Task: estimate the AM05 result for HfRu2Al [R-3m] (remark: doubtful: it includes the strain energy of another functional's geometry).
Answer: ΔEf -0.70 eV/atom

Task: estimate the DFT-r2SCAN result for YBiO2Se [P21/m].
Answer: splitting of the top two valence bands 0.13 eV

Q: What does DFT-r2SCAN give for SrCuO2(O2) [P-1]?
A: The stiffness coefficient c11 is 89.8 GPa, the stiffness coefficient c12 is 57.0 GPa, the stiffness coefficient c13 is 39.1 GPa, the stiffness coefficient c22 is 125 GPa, the stiffness coefficient c23 is 48.5 GPa and the stiffness coefficient c33 is 78.7 GPa.

Task: estimate the DFT-r2SCAN result for Ba2ZnRhO6 [No. 225].
Answer: bulk-to-shear modulus ratio 2.13, speed of longitudinal sound waves 5.72 km s⁻¹, shear-wave speed cs 3.08 km s⁻¹, mean sound speed 3.43 km s⁻¹, Debye temperature 433 K and glass limit of κ_lat 1.2 W/m-K